Computed values

Compound; Space group; System; Functional; Remark; Result
CsOH·3H2O; P21/c, monoclinic; V_H center, 4e Wyckoff site, (x, y, z) = (0.35, 0.66, 0.41); r²SCAN+rVV10 with HSE06 band edges; -; "zero-phonon energy for electron capture at a centre of charge 0 4.63 eV; dFC (electron capture, initial charge state 0) 2.72 eV; mean phonon energy of the q → q − 1 electron-capture transition with q = 0 115 meV; classical barrier for electron capture by multiphonon emission at a center of charge 0 0.33 eV; luminescence band maximum for radiative capture of an electron by the defect with charge 0 1.91 eV; emission linewidth at 300 K for electron capture by the 0 charge state 1.33 eV"
GaLiSi2O6; C2/c, monoclinic; F_O center, 8f site, fractional coordinates 0.13, 0.26, 0.67; r²SCAN with HSE06 band edges; The perfect crystal gains by a distortion that a defect or a carrier set off in another calculation, so it is probably unstable at 0 K, and these numbers are for the undistorted form; "zero-phonon line energy E_ZPL for capture of a hole by the defect with charge 0 5.15 eV; Franck–Condon shift for hole capture at charge 0 1.99 eV; average phonon energy ⟨ħω⟩ for hole trapping at a defect of charge 0 63 meV; Huang–Rhys factor (lower bound) for hole capture in the 0 charge state 31.7; classical barrier for nonradiative hole capture in charge state 0 1.25 eV; vertical emission energy for radiative hole capture by the 0 state 3.16 eV"
baddeleyite-type NbON; P21/c, monoclinic; Co_Nb center; r²SCAN with HSE06 band edges; further charges may be stable; "zero-phonon line energy E_ZPL for capture of a hole by the defect with charge -2 1.48 eV; Franck–Condon shift for hole capture at charge -2 0.69 eV; average phonon energy ⟨ħω⟩ for hole trapping at a defect of charge -2 37 meV; Huang–Rhys factor (lower bound) for hole capture in the -2 charge state 18.5; classical barrier for nonradiative hole capture in charge state -2 0.23 eV; vertical emission energy for radiative hole capture by the -2 state 0.79 eV"
ZnGeAsP; Cc, monoclinic; V_As center; r²SCAN with HSE06 band edges; further charges may be stable; "zero-phonon energy for electron capture at a centre of charge 0 1.01 eV; dFC (electron capture, initial charge state 0) 0.21 eV; mean phonon energy of the q → q − 1 electron-capture transition with q = 0 24 meV; lower-bound Huang-Rhys factor for capture of an electron by the defect with charge 0 8.7; classical barrier for electron capture by multiphonon emission at a center of charge 0 0.76 eV; luminescence band maximum for radiative capture of an electron by the defect with charge 0 0.80 eV"
Al5As3S3; Pmm2, orthorhombic; S_Al center, Wyckoff position 1a (0, 0, 0); r²SCAN with HSE06 band edges; -; "zero-phonon line energy E_ZPL for capture of a hole by the defect with charge -1 1.21 eV; Franck–Condon shift for hole capture at charge -1 0.24 eV; average phonon energy ⟨ħω⟩ for hole trapping at a defect of charge -1 37 meV; Huang–Rhys factor (lower bound) for hole capture in the -1 charge state 6.5; classical barrier for nonradiative hole capture in charge state -1 0.98 eV; vertical emission energy for radiative hole capture by the -1 state 0.97 eV"
baddeleyite-type HfO2; -; V_Hf center; r²SCAN with HSE06 band edges; further charges may be stable; "zero-phonon energy for electron capture at a centre of charge -3 3.59 eV; dFC (electron capture, initial charge state -3) 1.34 eV; mean phonon energy of the q → q − 1 electron-capture transition with q = -3 55 meV; lower-bound Huang-Rhys factor for capture of an electron by the defect with charge -3 24.2; classical barrier for electron capture by multiphonon emission at a center of charge -3 0.96 eV; luminescence band maximum for radiative capture of an electron by the defect with charge -3 2.26 eV"
ZnSr2S3; Pnma, orthorhombic; N_S center, on the 4c site with fractional coordinates (0.01, 0.25, 0.4); r²SCAN with HSE06 band edges; -; "zero-phonon energy for electron capture at a centre of charge 0 2.06 eV; dFC (electron capture, initial charge state 0) 0.76 eV; mean phonon energy of the q → q − 1 electron-capture transition with q = 0 25 meV; lower-bound Huang-Rhys factor for capture of an electron by the defect with charge 0 30.0; classical barrier for electron capture by multiphonon emission at a center of charge 0 0.56 eV; luminescence band maximum for radiative capture of an electron by the defect with charge 0 1.30 eV"
Ag3Cu3P2S8; P1; Ho replacing Ag, site at 0.48 0.3 0.49, multiplicity 1, Wyckoff letter a; r²SCAN with HSE06 band edges; -; "zero-phonon energy for electron capture at a centre of charge +2 1.19 eV; dFC (electron capture, initial charge state +2) 0.34 eV; mean phonon energy of the q → q − 1 electron-capture transition with q = +2 21 meV; lower-bound Huang-Rhys factor for capture of an electron by the defect with charge +2 16.3; classical barrier for electron capture by multiphonon emission at a center of charge +2 0.53 eV; luminescence band maximum for radiative capture of an electron by the defect with charge +2 0.85 eV"
PtBaCl6; C2/c, monoclinic; V_Ba center; r²SCAN+rVV10 with HSE06 band edges; -; "zero-phonon energy for electron capture at a centre of charge -1 1.39 eV; dFC (electron capture, initial charge state -1) 0.42 eV; mean phonon energy of the q → q − 1 electron-capture transition with q = -1 19 meV; lower-bound Huang-Rhys factor for capture of an electron by the defect with charge -1 22.3; classical barrier for electron capture by multiphonon emission at a center of charge -1 0.57 eV; luminescence band maximum for radiative capture of an electron by the defect with charge -1 0.97 eV"
SrBa2TeO6; R-3, rhombohedral; H_i center; r²SCAN with HSE06 band edges; -; "zero-phonon line energy E_ZPL for capture of a hole by the defect with charge -1 3.64 eV; Franck–Condon shift for hole capture at charge -1 1.23 eV; average phonon energy ⟨ħω⟩ for hole trapping at a defect of charge -1 65 meV; Huang–Rhys factor (lower bound) for hole capture in the -1 charge state 19.0; vertical emission energy for radiative hole capture by the -1 state 2.41 eV"
pseudocubic Si3P4; P-43m, cubic; Nb_Si center; r²SCAN with HSE06 band edges; -; "zero-phonon energy for electron capture at a centre of charge +1 0.83 eV; dFC (electron capture, initial charge state +1) 0.43 eV; mean phonon energy of the q → q − 1 electron-capture transition with q = +1 20 meV; lower-bound Huang-Rhys factor for capture of an electron by the defect with charge +1 21.8; classical barrier for electron capture by multiphonon emission at a center of charge +1 0.09 eV; luminescence band maximum for radiative capture of an electron by the defect with charge +1 0.40 eV"
ZrCa2O4; Pbam, orthorhombic; La_Ca center; r²SCAN with HSE06 band edges; further charges may be stable; "zero-phonon line energy E_ZPL for capture of a hole by the defect with charge 0 4.82 eV; Franck–Condon shift for hole capture at charge 0 0.98 eV; average phonon energy ⟨ħω⟩ for hole trapping at a defect of charge 0 65 meV; Huang–Rhys factor (lower bound) for hole capture in the 0 charge state 15.0; classical barrier for nonradiative hole capture in charge state 0 3.77 eV; vertical emission energy for radiative hole capture by the 0 state 3.84 eV"
NbYO4; C2/m, monoclinic; V_Y center; r²SCAN with HSE06 band edges; By its imaginary polar vibration the perfect crystal would distort at 0 K, and these numbers are for the undistorted form; zero-phonon energy for electron capture at a centre of charge +1 3.06 eV
Al7GaN8; Cm, monoclinic; V_Ga center; HSE06; -; "zero-phonon energy for electron capture at a centre of charge -2 2.29 eV; dFC (electron capture, initial charge state -2) 0.69 eV; mean phonon energy of the q → q − 1 electron-capture transition with q = -2 78 meV; lower-bound Huang-Rhys factor for capture of an electron by the defect with charge -2 8.9; classical barrier for electron capture by multiphonon emission at a center of charge -2 0.92 eV; luminescence band maximum for radiative capture of an electron by the defect with charge -2 1.59 eV"
AgK2As3Se6; P21/c, monoclinic; V_As center, 4e Wyckoff site, (x, y, z) = (0.39, 0.17, 0.51); r²SCAN+rVV10 with HSE06 band edges; further charges may be stable; "zero-phonon energy for electron capture at a centre of charge +1 1.23 eV; classical barrier for electron capture by multiphonon emission at a center of charge +1 0.05 eV"
α-Al2O3; -; Si_i center; r²SCAN with HSE06 band edges; -; "zero-phonon line energy E_ZPL for capture of a hole by the defect with charge 0 5.76 eV; Franck–Condon shift for hole capture at charge 0 1.89 eV; vertical emission energy for radiative hole capture by the 0 state 3.86 eV; emission linewidth at 300 K for hole capture by the 0 charge state 0.89 eV"
ZnNaPO4; P21/c, monoclinic; V_Zn center; r²SCAN with HSE06 band edges; -; "zero-phonon energy for electron capture at a centre of charge -1 3.23 eV; dFC (electron capture, initial charge state -1) 1.34 eV; mean phonon energy of the q → q − 1 electron-capture transition with q = -1 77 meV; lower-bound Huang-Rhys factor for capture of an electron by the defect with charge -1 17.3; classical barrier for electron capture by multiphonon emission at a center of charge -1 0.67 eV; luminescence band maximum for radiative capture of an electron by the defect with charge -1 1.89 eV"
MgHgTe2; I-42d; Hg vacancy; r²SCAN+rVV10 with HSE06 band edges; further charges may be stable; "zero-phonon energy for electron capture at a centre of charge -1 0.96 eV; dFC (electron capture, initial charge state -1) 0.41 eV; mean phonon energy of the q → q − 1 electron-capture transition with q = -1 17 meV; lower-bound Huang-Rhys factor for capture of an electron by the defect with charge -1 24.0; classical barrier for electron capture by multiphonon emission at a center of charge -1 0.18 eV; luminescence band maximum for radiative capture of an electron by the defect with charge -1 0.55 eV"
InGaAs2; I-42d; As on In's site; r²SCAN+rVV10 with HSE06 band edges; -; "zero-phonon line energy E_ZPL for capture of a hole by the defect with charge 0 0.55 eV; Franck–Condon shift for hole capture at charge 0 0.12 eV; average phonon energy ⟨ħω⟩ for hole trapping at a defect of charge 0 23 meV; Huang–Rhys factor (lower bound) for hole capture in the 0 charge state 5.3; classical barrier for nonradiative hole capture in charge state 0 0.38 eV; vertical emission energy for radiative hole capture by the 0 state 0.43 eV"
MgSiP2; Pna21, orthorhombic; P_i center; r²SCAN with HSE06 band edges; further charges may be stable; "zero-phonon energy for electron capture at a centre of charge 0 1.33 eV; dFC (electron capture, initial charge state 0) 0.25 eV; mean phonon energy of the q → q − 1 electron-capture transition with q = 0 39 meV; lower-bound Huang-Rhys factor for capture of an electron by the defect with charge 0 6.3; classical barrier for electron capture by multiphonon emission at a center of charge 0 1.18 eV; luminescence band maximum for radiative capture of an electron by the defect with charge 0 1.08 eV"
TaLaBa2O6; C2/m, monoclinic; V_O center, on the 8j site with fractional coordinates 0.04, 0.27, 0.31; r²SCAN with HSE06 band edges; further charges may be stable; "zero-phonon line energy E_ZPL for capture of a hole by the defect with charge +1 3.69 eV; Franck–Condon shift for hole capture at charge +1 0.98 eV; average phonon energy ⟨ħω⟩ for hole trapping at a defect of charge +1 48 meV; Huang–Rhys factor (lower bound) for hole capture in the +1 charge state 20.5; classical barrier for nonradiative hole capture in charge state +1 1.87 eV; vertical emission energy for radiative hole capture by the +1 state 2.71 eV"
C21H14BrClN2; P-1, triclinic; S_Cl center; r²SCAN+rVV10 with HSE06 band edges; Its formation energy is below zero at every Fermi level, so either the crystal takes up this defect in bulk, or a competing phase that would limit it isn't listed; "zero-phonon line energy E_ZPL for capture of a hole by the defect with charge -1 2.19 eV; Franck–Condon shift for hole capture at charge -1 0.13 eV; average phonon energy ⟨ħω⟩ for hole trapping at a defect of charge -1 81 meV; classical barrier for nonradiative hole capture in charge state -1 7.91 eV; vertical emission energy for radiative hole capture by the -1 state 2.06 eV; emission linewidth at 300 K for hole capture by the -1 charge state 0.26 eV"
orthorhombic ZrCaO3; Pnma, orthorhombic; Zr_Ca center; HSE06; further charges may be stable; "zero-phonon line energy E_ZPL for capture of a hole by the defect with charge +1 5.24 eV; Franck–Condon shift for hole capture at charge +1 1.41 eV; average phonon energy ⟨ħω⟩ for hole trapping at a defect of charge +1 56 meV; classical barrier for nonradiative hole capture in charge state +1 2.60 eV; vertical emission energy for radiative hole capture by the +1 state 3.83 eV; emission linewidth at 300 K for hole capture by the +1 charge state 0.74 eV"
half-Heusler RuTaSb; -; V_Ta center; r²SCAN with HSE06 band edges; -; "zero-phonon line energy E_ZPL for capture of a hole by the defect with charge 0 0.74 eV; Franck–Condon shift for hole capture at charge 0 0.20 eV; average phonon energy ⟨ħω⟩ for hole trapping at a defect of charge 0 21 meV; Huang–Rhys factor (lower bound) for hole capture in the 0 charge state 9.6; classical barrier for nonradiative hole capture in charge state 0 0.36 eV; vertical emission energy for radiative hole capture by the 0 state 0.54 eV"